Simulation summary

MACE-MPA-0 (machine-learned potential) gives WMoNi₂ (Pm) a unit-cell volume (4 atoms) of 52.70 Å³. MACE-MPA-0 (machine-learned potential) predicts that TiIr₂ (Fd3̄m) has a unit-cell volume of 383.3 Å³ and a number of formula units Z of 8. DFT (PBEsol) predicts that Zr₄PtSi (P4/mcc) has a unit-cell volume (Z = 2) of 232.3 Å³. DFT (PBEsol) predicts that RhNiCuAl (P4mm) has a unit-cell volume of 48.75 Å³ and a number of formula units Z of 1. PET-OMAD-S+D3(BJ) (machine-learned potential) gives zinc-blende AlN a unit-cell volume (8 atoms) of 82.48 Å³ and a volume per atom of 10.31 Å³. DFT (PBE) predicts that rock-salt ZrC (Fm3̄m) has a unit-cell volume of 104.6 Å³ and a number of formula units Z of 4. MACE-MPA-0 (machine-learned potential) gives SnSi4C5 (R3m) a unit-cell volume (hexagonal axes) of 348.9 Å³ and a number of atoms in the cell of 30. rigid-ion Morse (force field) gives clinopyroxene MgGeO₃ (C2/c) a unit-cell volume (40 atoms) of 464.2 Å³. r2SCAN meta-GGA gives Cu₃Ga₃SiSe₈ (P4̄) a unit-cell volume (15 atoms) of 336.6 Å³. MACE-MPA-0 (machine-learned potential) predicts that LuBiIn2O6 (P-3m1) has a unit-cell volume of 147.8 Å³ and a number of formula units Z of 1. DFT (PBE) gives hcp Cu (P63/mmc) a unit-cell volume of 24.01 Å³, a number of atoms in the cell of 2 and a volume per atom of 12.01 Å³. r²SCAN+D3(BJ) predicts that IrO₂ (P4₂/mnm) has a unit-cell volume of 63.28 Å³ and a number of formula units Z of 2. r²SCAN+rVV10 gives C₁₀H₁₂CdCl₂CuN₄O₇ (P1̄) a unit-cell volume (Z = 2) of 802.2 Å³. DFT (PBEsol) predicts that WS₂ (P2₁/c) has a unit-cell volume of 201.2 Å³, a number of atoms in the cell of 12 and a volume per atom of 16.77 Å³. DFT (PBEsol) predicts that PdNiSn (P6̄2m) has a unit-cell volume (Z = 3) of 137.2 Å³. HSE06+D3 gives GeI3 (R-3) a unit-cell volume (hexagonal axes, Z = 6) of 1119 Å³.